Computed values

With DFT-r2SCAN, we obtain for ScZr5Ru4 in P4/mmm a bulk modulus B of 131 GPa.